Computed values

Task: estimate the r²SCAN result for RhPS (space group Pmn2$_1$).
Answer: D$_{calc}$ 5.913 g/cc, ⟨d$_{NN}$⟩ 2.214 Å, a-axis length 3.557 Å, lattice constant b 4.630 Å, c lattice constant 5.660 Å and ⟨d⟩ from the P site to its 4 NNs 2.286 Å
In the lab, RhPS (pyrite type) shows a density of 6.14 g/cm³ (298 K, X-ray density).

Q: What does r2SCAN+rVV10 give for MgSn$_2$As$_2$ (space group R$\bar{3}$m)?
A: The D$_{calc}$ is 5.76 g/cc, the energy relative to competing phases is 38 meV/atom, the energy of cohesion is 3.26 eV atom⁻¹ and the density of states at the Fermi energy is 0.22 per eV per atom.

Q: What does OFR2 give for Ti$_6$TaZn$_3$Ga$_{18}$ (space group P4mm)?
A: The D$_{calc}$ is 7.58 g/cc and the density of states at the Fermi energy is 0.27 per eV per atom.

Task: estimate the r²SCAN result for amorphous WNiP (atomic ratio W:Ni:P = 50:25:25) (remark: a learned potential made the glass).
Answer: material density 13.7 g/cc

Q: What does r2SCAN+rVV10 give for Sc$_2$Se$_2$S (space group Fddd) (NM calculation)?
A: The D$_{calc}$ is 4.07 g/cc and the energy of cohesion is 5.43 eV atom⁻¹.

Q: What does r²SCAN give for U$_2$Cu$_2$As$_3$O (space group P4/nmm)?
A: The D$_{calc}$ is 10 g/cc.

Task: estimate the r2SCAN+U result for Ni$_7$O$_8$ (space group C2/m).
Answer: D$_{calc}$ 6.27 g/cc and energy relative to competing phases 33 meV/atom

Task: estimate the r2SCAN+rVV10 result for Y$_4$Cu$_2$AuSb$_8$ (space group P$\bar{4}$m2).
Answer: D$_{calc}$ 7.56 g/cc, energy relative to competing phases 23 meV/atom, energy of cohesion 4.21 eV atom⁻¹ and density of states at the Fermi energy 0.29 per eV per atom